Simulation summary

Calculations on Cu₃SeTaTe₃ (R3m) (temperature: 300 K) with r2SCAN+rVV10 yield a lattice thermal conductivity (a) of 4.9 W/(m K), a lattice thermal conductivity (b) of 4.9 W/(m K) and a lattice thermal conductivity (c) of 4.9 W/(m K). With r2SCAN+U, we obtain for Ca3Ni3PdO8 (R-3m) (at 300 K) a lattice thermal conductivity (a) of 9.2 W/(m K), a lattice thermal conductivity (b) of 9.2 W/(m K) and a lattice thermal conductivity (c) of 10 W/(m K). Calculations on CuIn3P2S2 (P-4m2) (at 300 K) with r²SCAN yield a lattice thermal conductivity of 8.0 W/(m K), an isotopically pure lattice thermal conductivity of 8.0 W/(m K), a lattice thermal conductivity in 100 nm grains of 3.7 W/(m K), a lattice thermal diffusivity of 5.0 mm²/s, an isochoric heat capacity of 1.61 MJ/(m³ K) and a heat capacity weighted anharmonic linewidth percent of frequency of 1.7. With r²SCAN, we obtain for O₆Ru₂Sr (P3̄1m) (temperature: 600 K) a lattice thermal conductivity of 3.5 W/(m K), an isotopically pure lattice thermal conductivity of 3.5 W/(m K), a lattice thermal conductivity in 100 nm grains of 3.0 W/(m K), a lattice thermal diffusivity of 1.3 mm²/s, an isochoric heat capacity of 2.79 MJ/(m³ K) and a heat capacity weighted anharmonic linewidth percent of frequency of 2.9. Calculations on CrO₆PtSn (P4₂nm) (temperature: 300 K) with r²SCAN yield a lattice thermal conductivity of 24 W/(m K), an isotopically pure lattice thermal conductivity of 24 W/(m K), a lattice thermal conductivity in 100 nm grains of 12 W/(m K), a lattice thermal diffusivity of 8.6 mm²/s, an isochoric heat capacity of 2.77 MJ/(m³ K) and a heat capacity weighted anharmonic linewidth percent of frequency of 0.79. Calculations on CaMnSe₂ (R3̄m) (temperature: 300 K) with r²SCAN yield a lattice thermal conductivity of 2.7 W/(m K), an isotopically pure lattice thermal conductivity of 2.7 W/(m K), a lattice thermal conductivity in 100 nm grains of 2.3 W/(m K), a lattice thermal diffusivity of 1.6 mm²/s, an isochoric heat capacity of 1.73 MJ/(m³ K) and a heat capacity weighted anharmonic linewidth percent of frequency of 2.9. With r2SCAN+U, we obtain for Sr3MnTi2O9 (P-3m1) (at 600 K) a lattice thermal conductivity (a) of 4.2 W/(m K), a lattice thermal conductivity (b) of 4.2 W/(m K) and a lattice thermal conductivity (c) of 4.1 W/(m K). Calculations on CaN₄SrTi₂ (P4mm) (temperature: 300 K) with r²SCAN yield a lattice thermal conductivity of 4.8 W/(m K), an isotopically pure lattice thermal conductivity of 4.8 W/(m K), a lattice thermal conductivity in 100 nm grains of 4.1 W/(m K), a lattice thermal diffusivity of 2.1 mm²/s, an isochoric heat capacity of 2.27 MJ/(m³ K) and a heat capacity weighted anharmonic linewidth percent of frequency of 3.4. Calculations on Sr2CuRhO6 (I4/m) (at 300 K) with r²SCAN (remark: metallic, and in good metals electrons carry most of the heat; the lattice part leaves out scattering by electrons, so may be too high) yield a lattice thermal conductivity (a) of 2.4 W/(m K), a lattice thermal conductivity (b) of 2.4 W/(m K) and a lattice thermal conductivity (c) of 2.2 W/(m K). Calculations on Cs₂F₆MnNa (C2/m) (temperature: 300 K) with r2SCAN+U yield a lattice thermal conductivity of 1.0 W/(m K), an isotopically pure lattice thermal conductivity of 1.0 W/(m K), a lattice thermal conductivity in 100 nm grains of 0.88 W/(m K), a lattice thermal diffusivity of 0.47 mm²/s, an isochoric heat capacity of 2.15 MJ/(m³ K) and a heat capacity weighted anharmonic linewidth percent of frequency of 5.4. With r²SCAN, we obtain for Ba2ZnTeO6 (Fm-3m) (at 300 K) a lattice thermal conductivity of 4.4 W/(m K), an isotopically pure lattice thermal conductivity of 4.5 W/(m K), a lattice thermal conductivity in 100 nm grains of 3.5 W/(m K), a lattice thermal diffusivity of 1.8 mm²/s, an isochoric heat capacity of 2.51 MJ/(m³ K) and a heat capacity weighted anharmonic linewidth percent of frequency of 2.2. Calculations on In₂MnSSe₃ (P1) (temperature: 300 K) with r2SCAN+rVV10 yield a lattice thermal conductivity (a) of 3.8 W/(m K), a lattice thermal conductivity (b) of 3.8 W/(m K) and a lattice thermal conductivity (c) of 4.9 W/(m K). With r2SCAN+U, we obtain for F₄LiMn (P2₁/c) (temperature: 300 K) a lattice thermal conductivity of 2.9 W/(m K), an isotopically pure lattice thermal conductivity of 2.9 W/(m K), a lattice thermal conductivity in 100 nm grains of 2.6 W/(m K), a lattice thermal diffusivity of 0.92 mm²/s, an isochoric heat capacity of 3.13 MJ/(m³ K) and a heat capacity weighted anharmonic linewidth percent of frequency of 6.9. With r²SCAN, we obtain for CaO₆Y₂Zr (R3) (temperature: 600 K) a lattice thermal conductivity of 4.5 W/(m K), an isotopically pure lattice thermal conductivity of 4.5 W/(m K), a lattice thermal conductivity in 100 nm grains of 3.2 W/(m K), a lattice thermal diffusivity of 1.6 mm²/s, an isochoric heat capacity of 2.78 MJ/(m³ K) and a heat capacity weighted anharmonic linewidth percent of frequency of 4.0. Calculations on Al₂Ca₃O₆ (I4/mmm) (temperature: 600 K) with r²SCAN yield a lattice thermal conductivity (a) of 4.8 W/(m K), a lattice thermal conductivity (b) of 4.8 W/(m K) and a lattice thermal conductivity (c) of 2.7 W/(m K). Calculations on Ba₃PtSe₂ (Immm) (temperature: 600 K) with r2SCAN+rVV10 yield a lattice thermal conductivity (a) of 1.6 W/(m K), a lattice thermal conductivity (b) of 2.0 W/(m K) and a lattice thermal conductivity (c) of 1.6 W/(m K). Calculations on Ruddlesden-Popper Al₂La₂O₇Sr (temperature: 300 K) with r²SCAN yield a lattice thermal conductivity (a) of 9.3 W/(m K), a lattice thermal conductivity (b) of 9.3 W/(m K) and a lattice thermal conductivity (c) of 6.7 W/(m K). With r²SCAN, we obtain for KSi (I4₁/acd) (temperature: 300 K) a lattice thermal conductivity of 0.66 W/(m K), an isotopically pure lattice thermal conductivity of 0.66 W/(m K), a lattice thermal conductivity in 100 nm grains of 0.60 W/(m K), a lattice thermal diffusivity of 0.51 mm²/s, an isochoric heat capacity of 1.28 MJ/(m³ K) and a heat capacity weighted anharmonic linewidth percent of frequency of 3.6. With r²SCAN, we obtain for HfTiSnO6 (P42nm) (at 600 K) a lattice thermal conductivity (a) of 4.1 W/(m K), a lattice thermal conductivity (b) of 4.1 W/(m K) and a lattice thermal conductivity (c) of 4.2 W/(m K). Calculations on DyWB4 (Pbam) (at 600 K) with r²SCAN yield a lattice thermal conductivity of 15 W/(m K), an isotopically pure lattice thermal conductivity of 16 W/(m K), a lattice thermal conductivity in 100 nm grains of 8.0 W/(m K), a lattice thermal diffusivity of 4.3 mm²/s, an isochoric heat capacity of 3.47 MJ/(m³ K) and a heat capacity weighted anharmonic linewidth percent of frequency of 0.94. Calculations on BO₃S₃Sm₃ (P1̄) (temperature: 300 K) with r²SCAN yield a lattice thermal conductivity (a) of 3.7 W/(m K), a lattice thermal conductivity (b) of 2.8 W/(m K) and a lattice thermal conductivity (c) of 3.2 W/(m K). With r2SCAN+U, we obtain for BaEr₂NiO₅ (Immm) (temperature: 300 K) a lattice thermal conductivity of 3.5 W/(m K), an isotopically pure lattice thermal conductivity of 3.5 W/(m K), a lattice thermal conductivity in 100 nm grains of 2.8 W/(m K), a lattice thermal diffusivity of 1.4 mm²/s, an isochoric heat capacity of 2.59 MJ/(m³ K) and a heat capacity weighted anharmonic linewidth percent of frequency of 4.6. Calculations on B₂O₆SrZr (R3̄) (temperature: 300 K) with r²SCAN yield a lattice thermal conductivity (a) of 5.2 W/(m K), a lattice thermal conductivity (b) of 5.2 W/(m K) and a lattice thermal conductivity (c) of 3.5 W/(m K). Calculations on NiV(PO4)2 (P21/m) (at 300 K) with r2SCAN+U yield a lattice thermal conductivity of 10 W/(m K), an isotopically pure lattice thermal conductivity of 10 W/(m K), a lattice thermal conductivity in 100 nm grains of 6.0 W/(m K), a lattice thermal diffusivity of 4.2 mm²/s, an isochoric heat capacity of 2.41 MJ/(m³ K) and a heat capacity weighted anharmonic linewidth percent of frequency of 1.3. Calculations on PdS₄Se₂Ta₂ (C2/m) (temperature: 600 K) with r2SCAN+rVV10 yield a lattice thermal conductivity of 7.4 W/(m K), an isotopically pure lattice thermal conductivity of 7.5 W/(m K), a lattice thermal conductivity in 100 nm grains of 4.7 W/(m K), a lattice thermal diffusivity of 3.8 mm²/s, an isochoric heat capacity of 1.98 MJ/(m³ K) and a heat capacity weighted anharmonic linewidth percent of frequency of 2.2. Calculations on AgCrS₄Zr (Imma) (temperature: 300 K) with r²SCAN yield a lattice thermal conductivity (a) of 2.5 W/(m K), a lattice thermal conductivity (b) of 2.7 W/(m K) and a lattice thermal conductivity (c) of 1.6 W/(m K). Calculations on AgCuHgSnS4 (I-4) (at 300 K) with r²SCAN yield a lattice thermal conductivity of 0.99 W/(m K), an isotopically pure lattice thermal conductivity of 0.99 W/(m K), a lattice thermal conductivity in 100 nm grains of 0.72 W/(m K), a lattice thermal diffusivity of 0.59 mm²/s, an isochoric heat capacity of 1.68 MJ/(m³ K) and a heat capacity weighted anharmonic linewidth percent of frequency of 4.0. Calculations on CaF₄Pd (I4/mcm) (temperature: 300 K) with r²SCAN yield a lattice thermal conductivity (a) of 5.6 W/(m K), a lattice thermal conductivity (b) of 5.6 W/(m K) and a lattice thermal conductivity (c) of 7.2 W/(m K). Calculations on double perovskite O₆SbSmSr₂ (temperature: 300 K) with r²SCAN yield a lattice thermal conductivity (a) of 2.9 W/(m K), a lattice thermal conductivity (b) of 2.9 W/(m K) and a lattice thermal conductivity (c) of 2.8 W/(m K). With r2SCAN+U+rVV10, we obtain for CdCl2-type Cl₂Ni (R3̄m) (temperature: 300 K) a lattice thermal conductivity of 11 W/(m K), an isotopically pure lattice thermal conductivity of 11 W/(m K), a lattice thermal conductivity in 100 nm grains of 7.9 W/(m K), a lattice thermal diffusivity of 5.5 mm²/s, an isochoric heat capacity of 1.92 MJ/(m³ K) and a heat capacity weighted anharmonic linewidth percent of frequency of 1.2. Calculations on YCuS2 (Pnma) (at 300 K) with r²SCAN yield a lattice thermal conductivity of 1.8 W/(m K), an isotopically pure lattice thermal conductivity of 1.8 W/(m K), a lattice thermal conductivity in 100 nm grains of 1.3 W/(m K), a lattice thermal diffusivity of 0.96 mm²/s, an isochoric heat capacity of 1.85 MJ/(m³ K) and a heat capacity weighted anharmonic linewidth percent of frequency of 5.8. With r²SCAN, we obtain for O₂₀Sn₉Ti (C2/m) (temperature: 600 K) a lattice thermal conductivity (a) of 12 W/(m K), a lattice thermal conductivity (b) of 11 W/(m K) and a lattice thermal conductivity (c) of 10 W/(m K).